Computed values

Q: What does r²SCAN with HSE06 band edges give for Lu3Au on amorphous HfO2 (remark: a learned potential made the glass; doubtful)?
A: The Schottky barrier to the valence band is 4.549 eV.

Task: estimate the r²SCAN with hybrid band edges result for amorphous Zr0.6Si0.4O2 on 4H-SiC (remark: a learned potential made the glass).
Answer: valence band offset (VBO, barrier for holes from 4H-SiC into Zr0.6Si0.4O2) 2.57 eV

Q: What does r²SCAN with HSE06 band edges give for a-SiO2 with an IrTa overlayer (remark: a learned potential made the glass; doubtful)?
A: The Schottky barrier to the valence band is 5.001 eV.

Q: What does r²SCAN with HSE06 band edges give for a-Al2O3 with a crystalline Ir3Ta overlayer (remark: a learned potential made the glass; doubtful)?
A: The Schottky barrier to the valence band is 3.804 eV.

Task: estimate the r²SCAN with HSE06 band edges result for a-HfO2 with a crystalline AuMo overlayer, with 7 interfacial O atoms per nm² (remark: a learned potential made the glass; doubtful).
Answer: Schottky barrier to the valence band 2.801 eV